Computed values

monoclinic NiRh6Zn [C2/m] | r²SCAN | product of resistivity and electron mean free path along the least favourable axis 12.9 ×10⁻¹⁶ Ω m² | degree of spin polarization of the current -2 %
monoclinic CsHfS3 [C2/c] | r²SCAN+rVV10 | 5p-projected electron count per Cs site in the occupied bands 6.0 | cesium 5p band centre (filled states only, valence band top at zero) -7.86 eV | 5d-projected electron count per Hf site in the occupied bands 2.6 | 3p-projected electron count per S site in the occupied bands 4.7 | sulfur 3p band centre (filled states only, valence band top at zero) -2.29 eV
rhombohedral Y3Co7Al2 [R-3m] | r²SCAN | plasma energy ħω_p 1.81 eV | Fermi-surface rms average of vF 1.74 ×10⁵ m/s | ρλ 29.2 ×10⁻¹⁶ Ω m² | plasma frequency along the direction where it is lowest 1.73 eV | maximum plasma energy ħω_p 1.98 eV | ρ0λ along the best axis 28.8 ×10⁻¹⁶ Ω m²
orthorhombic CuInO(PO4) [Pnma] | r²SCAN | average frequency weighted by the Cu partial VDOS 206 cm^-1 | average frequency weighted by the In partial VDOS 171 cm^-1 | average frequency weighted by the P partial VDOS 643 cm^-1 | average frequency weighted by the O partial VDOS 497 cm^-1
triclinic BaAg2TiSe3S [P1], free carriers (electrons) | HSE06 + spin-orbit coupling | thermoelectric power at room temperature and a carrier density of 1e+18 cm⁻³ -595 μV K⁻¹ | thermoelectric power at room temperature and a carrier density of 1e+19 cm⁻³ -397 μV K⁻¹ | thermoelectric power at room temperature and a carrier density of 1e+20 cm⁻³ -207 μV K⁻¹ | thermoelectric power at room temperature and a carrier density of 1e+21 cm⁻³ -79 μV K⁻¹
rhombohedral Ta2Mn3Fe [R-3m] | r²SCAN | elastic stiffness C11 309 GPa | elastic stiffness C12 97.6 GPa | elastic stiffness C13 101 GPa | elastic stiffness C33 359 GPa | elastic stiffness C44 116 GPa | elastic stiffness C14 11.6 GPa
C16H6CoN10 [P21/c] | r²SCAN+rVV10 | elastic stiffness C11 24.5 GPa | elastic stiffness C12 11.4 GPa | elastic stiffness C13 13.4 GPa | elastic stiffness C22 61.4 GPa | elastic stiffness C23 12.9 GPa | elastic stiffness C33 30.5 GPa
rhombohedral BaTiO3(11-20) on cubic InP(110) | r²SCAN+rVV10 with HSE06 band edges | Ev(BaTiO3) - Ev(InP) -3.19 eV | Ec(BaTiO3) - Ec(InP) -0.902 eV
hexagonal YZn5(10-11) [P6/mmm], outermost layer YZn2, subsurface Zn | r²SCAN | electron work function 3.71 eV
Na2TlNpS4 [P2/m], 237Np Mössbauer spectrum | r²SCAN | isomer shift (IS) at the Np site relative to NpAl2 -11 mm/s
monoclinic cerium niobate | r²SCAN+U | magnetization M 0.17 μB per atom
cubic AgCuCr4Se8 [F-43m] | r²SCAN + spin-orbit coupling | orbital moment of Ag for a-axis magnetisation 0.008 μB | orbital moment of Cu for a-axis magnetisation 0.015 μB | orbital moment of Cr for a-axis magnetisation -0.010 μB
rhombohedral Sc8P3Te3Se [R-3m] | r²SCAN | Re(ε) at 633 nm 4.2 | imaginary dielectric function ε2(633 nm) 8.9
orthorhombic Gd7YO12 [I2_12_12_1] | r²SCAN and HSE06 | frequency of the strongest IR mode 264 cm^-1 | IR intensity of the most intense mode 2117 km/mol | total integrated IR intensity 16623 km/mol | ωLO,max 601 cm^-1
Heusler TiCo2Al [Fm-3m], ε_biax = +1.2% in the (001) plane | BLYP | atomic volume 13.0 Å³/atom
tetragonal Y2IrIn(110) [P4/mmm], 12.1 Å thick | r²SCAN | mean distance to the closest neighbouring atom 2.981 Å | distance between the top and bottom atomic planes of the slab 9.945 Å | minimum interatomic distance 2.756 Å